First-principles data

Crystal & Symmetry & Theory & G0W0 electron lifetime at 2 eV [fs] & Single-shot GW inelastic MFP of excited electrons at 2 eV [nm] & Single-shot GW inelastic MFP of excited electrons at 5 eV [nm] & Inelastic lifetime τ of 2 eV holes in the G0W0 approximation [fs] & G0W0 hole inelastic mean free path at 2 eV [nm] \\
\hline
CsRh₄Sb₁₂ & Im3̄, cubic & G0W0@r²SCAN & 8.8 & 3.6 & 1.3 & 14.3 & 3.4 \\